DFT results

| Compound | Symmetry | Case | Method | Spin polarisation near the Fermi level [%] | Maximum spin magnetic moment on a single atom [μ_B] |
|---|---|---|---|---|---|
| SnCdEu | P63mc, hexagonal | - | PBEsol | 94.58 | 6.861 |
| NiHfSr2O6 | P4/mmm, tetragonal | - | LDA | -18.43 | 0.126 |
| VSiSb | P4/nmm, tetragonal | (100) face, slab thickness = 5.3 Å | HSE06 | -48.19 | 2.146 |
| Ce2Pd4CuGa3 | P-4m2 | - | PBEsol | 51.05 | 0.582 |
| InTi2LaC | P4/mmm, tetragonal | - | HSE06 | 47.33 | 0.915 |
| L21 AlCo2Zr | - | (110) face, slab thickness = 6.4 Å | HSE06 | -15.49 | 1.547 |